Rb<sub>2</sub>VCl<sub>6</sub> (Immm) by r²SCAN+U+rVV10 → valence band effective density of states N<sub>v</sub> at 300 K 8.7e+19 cm^-3, energy separation to the next valence band of the same spin 0.30 eV, absolute VBM↑–VBM↓ separation 0.37 eV